| compound | theory | remark | result |
|---|---|---|---|
| ZnCdSe (Zn content 37.5%)–Cd0.25Mg0.75S0.375Se0.625 heterointerface, pseudomorphic on InP(001) | HSE06 with spin–orbit coupling | - | electron barrier from the first layer into the second 0.671 eV; hole barrier from the first layer into the second 0.772 eV; calculated first layer's gap 1.62 eV; calculated second layer's gap 3.06 eV |
| InAlAs (In content 31.25%)–GaPSb (Sb content 56.25%) heterointerface, pseudomorphic on In0.4375Ga0.5625As(001) | HSE06 with spin–orbit coupling | - | electron barrier from the first layer into the second -0.028 eV; hole barrier from the first layer into the second -0.678 eV; calculated first layer's gap 1.798 eV; calculated second layer's gap 1.092 eV |
| Zn0.8125Mg0.1875S0.1875Se0.8125–GaAs heterointerface, pseudomorphic on Ge(110) | HSE06 with spin–orbit coupling | this method failed a lab check: barrier for electrons | electron barrier from the first layer into the second -0.089 eV |
| InGaAs (In content 68.75%)–InAsP (P content 31.25%) heterointerface, pseudomorphic on InP(001) | HSE06 with spin–orbit coupling | - | electron barrier from the first layer into the second 0.085 eV; hole barrier from the first layer into the second 0.069 eV; calculated first layer's gap 0.477 eV; calculated second layer's gap 0.631 eV |
| SrHf0.5Sn0.5O3/KTaO3 on SrHf0.5Sn0.5O3(001) | a dielectric-dependent hybrid with spin–orbit coupling | this method failed a lab check: barrier for electrons | electron barrier from the first layer into the second -2.500 eV |
| Al0.4375Ga0.5625Sb/In0.3125Al0.6875As0.25Sb0.75 on InAs(001) | HSE06 with spin–orbit coupling | - | electron barrier from the first layer into the second 0.000 eV; hole barrier from the first layer into the second 0.187 eV; calculated first layer's gap 1.113 eV; calculated second layer's gap 1.301 eV |
| In0.5Ga0.5P/In0.1875Al0.25Ga0.5625As0.125P0.875 on GaAs(001) | HSE06 with spin–orbit coupling | - | electron barrier from the first layer into the second 0.00582 eV; hole barrier from the first layer into the second -0.0177 eV; calculated first layer's gap 1.94 eV; calculated second layer's gap 1.93 eV |
| Al0.125Ga0.875As0.375P0.625–AlAs heterointerface, pseudomorphic on GaAs(001) | HSE06 with spin–orbit coupling | - | electron barrier from the first layer into the second -0.074 eV; hole barrier from the first layer into the second 0.329 eV; calculated first layer's gap 1.717 eV; calculated second layer's gap 1.971 eV |
| Si0.3125Ge0.6875/Si0.40625Ge0.59375 on Ge(001) | HSE06 with spin–orbit coupling | - | electron barrier from the first layer into the second -0.0921 eV; hole barrier from the first layer into the second 0.0492 eV; calculated first layer's gap 0.753 eV; calculated second layer's gap 0.710 eV |
| GaAsP (P content 68.75%)–AlP heterointerface, pseudomorphic on GaP(001) | HSE06 with spin–orbit coupling | - | electron barrier from the first layer into the second -0.602 eV; hole barrier from the first layer into the second 0.867 eV; calculated first layer's gap 1.939 eV; calculated second layer's gap 2.204 eV |
| In0.625Ga0.375As/In0.5625Al0.4375As0.625P0.375 on InP(001) | HSE06 with spin–orbit coupling | - | electron barrier from the first layer into the second 0.674 eV; hole barrier from the first layer into the second 0.362 eV; calculated first layer's gap 0.536 eV; calculated second layer's gap 1.572 eV |
| KTa0.75Nb0.25O3–Ba0.5Sr0.5Zr0.25Ti0.75O3 heterointerface, pseudomorphic on Ba0.5Sr0.5Zr0.25Ti0.75O3(001) | a dielectric-dependent hybrid with spin–orbit coupling | this method failed a lab check: barrier for electrons | electron barrier from the first layer into the second 0.282 eV |